At the r2SCAN level, Rb₂PdF₆ (space group Fm3̄m) shows a maximum phonon wavenumber of 628 cm^-1, a maximum longitudinal phonon frequency at the Gamma point of 628 cm^-1, a ⟨ωph⟩ of 245 cm^-1, a Debye temperature ΘD based on the mean phonon frequency ⟨ω⟩ of 470 K, a largest phonon band gap of 247 cm^-1 and a ZPVE of 45.5 meV/atom.
According to LDA, TiNbTaC3 (space group Imm2) has an electronic density of states near the Fermi level (within about 0.2 eV) of 0.318 states/eV per atom.